1. Ti3V2CN4 in R-3m: PET-OMat-S (machine-learned potential) unit cell volume (hexagonal axes, 30 atoms) 280.5 Å³